Simulation summary

Calculations on Al₂GaP₃Ge₃S₃ (#157) with PET-OMat-S+D3(BJ) (machine-learned potential) yield a conventional cell volume of 253.0 Å³ and a number of atoms in the cell of 12. Calculations on La₄Pt₃Te (#63) with r²SCAN+rVV10 yield a volume of the unit cell of 869.8 Å³ and a number of atoms in the cell of 32. Calculations on C₂₆H₄₈Cl₂P₂Pd (#1) with r²SCAN+rVV10 yield a cell volume of 665.2 Å³, a number of atoms in the cell of 79 and a volume per atom of 8.420 Å³. With DFT-LDA, we obtain for TiSn₃SSe₇ (#156) a unit-cell volume (Z = 1) of 278.0 Å³ and a volume per atom of 23.17 Å³.